Calculated properties

| crystal | symmetry | case | theory | remark | result | measured |
|---|---|---|---|---|---|---|
| BaSrMnS3 | Pnma | - | r2SCAN+rVV10 | - | vibrational Helmholtz free energy at 50 K 31 meV atom⁻¹; vibrational Helmholtz free energy at 100 K 27 meV atom⁻¹; vibrational Helmholtz free energy at 200 K 8 meV atom⁻¹; vibrational Helmholtz free energy at 298 K -22 meV atom⁻¹; vibrational Helmholtz free energy at 600 K -157 meV atom⁻¹; vibrational Helmholtz free energy at 1000 K -395 meV atom⁻¹ | - |
| Cs<sub>6</sub>AuH<sub>3</sub>Br<sub>2</sub> | C2/m, #12 | - | r2SCAN+rVV10 shifted to the HSE06 gap | - | refractive index in the long-wavelength limit 1.77; optical dielectric constant 3.12; refractive index at 589 nm 1.84; optical birefringence (λ → ∞) 0.015; birefringence (λ = 589 nm) 0.022; Abbe coefficient 14 | - |
| Tl<sub>2</sub>NiIrO<sub>6</sub> | C2/m, #12 | - | HSE06 | - | calculated smallest direct gap 0.46 eV | - |
| FeCo<sub>2</sub>Pt<sub>4</sub>Ni | P2/m, #10 | - | EAM (force field) | without LO-TO splitting | maximum zone-center phonon frequency (no LO-TO splitting) 244 1/cm | - |
| RbLi₂YBr₆ | R3, no. 146 | - | r2SCAN+rVV10 | - | mean atoms-in-molecules (AIM) basin volume for Rb 28.2 Å3; mean atoms-in-molecules (AIM) basin volume for Li 4.1 Å3; mean atoms-in-molecules (AIM) basin volume for Y 15.2 Å3; mean atoms-in-molecules (AIM) basin volume for Br 40.1 Å3 | - |
| Ag<sub>2</sub>GaAlS<sub>4</sub> | I-4, #82 | antisite Ag on the Ga sublattice, in the growth environment that most promotes this defect | r2SCAN with HSE06 band edges | - | defect formation energy ΔH<sub>D</sub>,q (q = -2, E<sub>F</sub> = E<sub>V</sub>) 3.91 eV | - |
| Sc<sub>3</sub>GaO<sub>6</sub> | R-3, #148 | Sm substitutional on Sc, in the growth environment that most promotes this defect | r2SCAN with HSE06 band edges | - | defect formation energy ΔH<sub>D</sub>,q (q = 0, E<sub>F</sub> = E<sub>V</sub>) 1.20 eV | - |
| In2AsP | P-4m2 | electrons | r2SCAN + SOC | The undoped crystal's own electrons and holes change the coefficient by 10 μV/K or more up to 10¹⁸ per cm³ at 900 K, and the second set's often at heavier doping and lower temperature too. Those values hang on the gap, and on giving electrons and holes the same relaxation time. r2SCAN usually makes a gap too narrow. HSE06 gives these bands a gap of 0.81 eV | maximum PF/τ at room temperature 0.78 ×10¹⁰ W/(m K² s); maximum PF/τ at 600 K 2.2 ×10¹⁰ W/(m K² s); maximum PF/τ at 900 K 4.1 ×10¹⁰ W/(m K² s) | - |
| La<sub>4</sub>NiBi<sub>2</sub> | I4/mmm, #139 | - | r2SCAN+rVV10 | - | small-sphere absorption in water over the 400–700 nm range 14 μm²/μm³; small-sphere absorption in water over the 700–1350 nm range 8.3 μm²/μm³ | - |
| Rb<sub>4</sub>NpPu<sub>3</sub>O<sub>8</sub> | R-3m, #166 | - | r2SCAN shifted to the HSE06 gap | - | calculated onset energy in excess of the band gap E<sub>g</sub> 0.02 eV; photon energy hν at the 10 per micron onset of direct absorption 2.01 eV; absorption coefficient at 589 nm from direct transitions 10 per μm; limiting efficiency of a 0.5-micrometre-thick solar cell based on the direct absorption spectrum 28.3 % | - |
| Np<sub>2</sub>H<sub>2</sub>Br<sub>3</sub>Cl | P3m1, #156 | - | r2SCAN+rVV10 | - | electron effective mass 29.00 m₀ | - |
| KNaGdNbO5 | P4/nmm | at 300 K | r2SCAN | - | a-axis lattice thermal conductivity 2.9 W/m-K; κ<sub>L</sub> along b 2.9 W/m-K; phonon thermal conductivity parallel to c 1.9 W/m-K | - |
| orthorhombic copper germanate | - | uniaxial [010] strain of -1% | LDA+U | not the ground state | magnetization M 0.20 μB/atom | - |
| Rb<sub>2</sub>Ni(SO<sub>4</sub>)<sub>2</sub>·6H<sub>2</sub>O Tutton salt | - | - | r2SCAN+U | - | H a-axis RMS displacement at 298 K 0.184 Å; root-mean-square displacement of hydrogen atoms along b at 298 K 0.186 Å; root-mean-square displacement of hydrogen along the c axis at 298 K 0.180 Å; S a-axis RMS displacement at 298 K 0.133 Å; root-mean-square displacement of sulfur atoms along b at 298 K 0.127 Å; root-mean-square displacement of sulfur along the c axis at 298 K 0.121 Å | - |
| beta-germanium disulfide | - | using the r2SCAN-rVV10 relaxed structure | r2SCANh | - | calculated bandgap energy 3.40 eV | GeS2 (phase not stated): band gap 3.4 eV |
| MnCo3Ge2 | P-3m1 | (11-20) surface | r2SCAN | - | E<sub>surf</sub> 1.66 J/m² | - |
| Hf<sub>2</sub>Ti<sub>2</sub>O | P4/mmm, #123 | uniaxial [110] strain of -1% | rSCAN | - | near-Fermi-level density of states (DOS, window half-width ≈ 0.2 eV) 0.725 states/eV per atom; elastic strain energy 1.246 meV atom⁻¹; σ (uniaxial, tension positive) -2.266 GPa | - |
| NaSr3FeO6 | R-3c | - | r2SCAN+U | - | energy above hull (E<sub>hull</sub>) 0.0 meV atom⁻¹; crystal density 4.90 g/cm^3 | - |
| Cs4RbI5 | I4/mmm | - | r2SCAN+rVV10 | - | energy above hull (E<sub>hull</sub>) 38 meV atom⁻¹; cohesive energy (E<sub>coh</sub>) 2.87 eV per atom; crystal density 3.77 g/cm^3; DFT+SOC formation energy -1.734 eV per atom | - |
| diphosphorus triselenide (P<sub>2</sub>Se<sub>3</sub>) | P2<sub>1</sub>/c, #14 | - | diffusion Monte Carlo on cohesion (with LDA's fixed nodes, against r2SCAN+rVV10) | - | change in cohesive energy on going from DFT to diffusion QMC -0.18 eV per atom | - |
| Y<sub>4</sub>As<sub>3</sub> (321) | I-43d, #220 | - | r2SCAN+D4 | - | E<sub>surf</sub> 1.20 J/m² | - |
| Al<sub>2</sub>B<sub>3</sub> | R-3m, #166 | - | r2SCAN with the coupling to phonons | - | linear specific heat coefficient γ<sub>el</sub> (r2SCAN, incl. any SOC correction) 2.56 mJ/(mol K²) | - |
| Cs<sub>2</sub>RbGaF<sub>6</sub> | C2/m, #12 | - | r2SCAN | - | direction-averaged optical dielectric constant 2.213; long-wavelength index of refraction (isotropic average) 1.488 | - |
| Ti<sub>11</sub>PdP<sub>8</sub> | Pbam, #55 | - | r2SCAN | - | 3d orbital population per Ti atom (occupied states) 3.0; occupied Ti 3d band centre relative to E<sub>F</sub> -2.21 eV; 4d orbital population per Pd atom (occupied states) 9.2; occupied Pd 4d band centre relative to E<sub>F</sub> -4.01 eV; 3p orbital population per P atom (occupied states) 3.9; occupied P 3p band centre relative to E<sub>F</sub> -4.12 eV | - |